DFT results

r²SCAN gives BiCsPbS3 (P3m1, trigonal) an electronic dielectric constant of 8.18.

r²SCAN predicts that 3R beta-copper thiocyanate has an electronic dielectric constant of 4.68.